formula	symmetry	functional	pressure dependence of the mean index of refraction d⟨n⟩/dP [10⁻³ per GPa]	stress-optical constant C_max [per TPa]	maximum acousto-optical figure of merit n⁶p²/(ρv³) for longitudinal sound waves [10⁻¹⁵ s³/kg]	largest Brillouin scattering figure of merit n⁷p²/ρv [10⁻⁹ m² s/kg]
Cs2TiOF4	P4mm	r²SCAN	22.46	26.07	50.08	258.6
CuK₂P	Cmcm	r2SCAN+rVV10	22.57	99.07	183.44	716